With DFT-PBE, we obtain for Rh3Co2Sn2P (Pbam, #55) a total spin moment of 0.00 μB/formula unit. With DFT-PBE, we obtain for spinel CdV2O4 a total spin moment of 0.00 μB/formula unit.